First-principles data

Calculations on the (20-1) surface of Ni2FeSe4 in C2/m (ending in Se over Ni) with r2SCAN yield a magnetic moment within the atomic spheres of the uppermost Ni atoms of 0.80 Bohr magnetons and a magnetic moment within the atomic spheres of the uppermost Fe atoms of 3.40 Bohr magnetons.

Calculations on MnPSe3 (10-11) in R-3, No. 148 (top layer P, then Se) with r²SCAN+rVV10 yield a magnetic moment within the atomic spheres of the uppermost Mn atoms of 3.70 Bohr magnetons.

With r2SCAN, we obtain for O6Sr2TaYb (1 0 -1) in P21/c, No. 14 (top layer O, then O and O) a magnetic moment within the atomic spheres of the uppermost Yb atoms of 0.86 Bohr magnetons.

Calculations on CuGd3S7Si (11-20) in P63, No. 173 (top layer Gd, then GdS) with r2SCAN yield a magnetic moment within the atomic spheres of the uppermost Gd atoms of 6.94 Bohr magnetons.

Calculations on Ag2AsNi2O6 (0 1 0) in C2/m, No. 12 (top layer AgNiO2, then AsO2) with r2SCAN yield a magnetic moment within the atomic spheres of the uppermost Ni atoms of 1.38 Bohr magnetons.

Calculations on Cl6Rb2W (0 0 1) in C2/m, No. 12 (top layer RbCl3, then W) with r²SCAN+U+rVV10 yield a magnetic moment within the atomic spheres of the uppermost W atoms of 1.25 Bohr magnetons.

With r2SCAN, we obtain for CaSb4V3 (0 0 1) in Fmmm, No. 69 (top layer Ca, then 2 Sb) a magnetic moment within the atomic spheres of the uppermost V atoms of 1.74 Bohr magnetons.

Calculations on the (010) surface of MnFeGe in Pmmn (ending in MnFeGe over MnFeGe) with r2SCAN yield a magnetic moment within the atomic spheres of the uppermost Mn atoms of 3.89 Bohr magnetons and a magnetic moment within the atomic spheres of the uppermost Fe atoms of 2.81 Bohr magnetons.

With r²SCAN+U, we obtain for perovskite CrO3Tl (1 2 1) (top layer O, then 2 O) a magnetic moment within the atomic spheres of the uppermost Cr atoms of 2.29 Bohr magnetons.

With r2SCAN, we obtain for Fe2O4Tm (10-17) in R-3m, No. 166 (top layer O, then half a plane of Fe and O) (remark: 4f moments left out) a magnetic moment within the atomic spheres of the uppermost Fe atoms of 3.52 Bohr magnetons.

With r2SCAN, we obtain for Mn3Sn2 (0 0 1) in Pnma, No. 62 (top layer Sn, then Mn) a magnetic moment within the atomic spheres of the uppermost Mn atoms of 3.99 Bohr magnetons.

Calculations on CrO (1 1 1) in Cccm, No. 66 (top layer O, then 2 Cr) with r²SCAN+U yield a magnetic moment within the atomic spheres of the uppermost Cr atoms of 2.77 Bohr magnetons.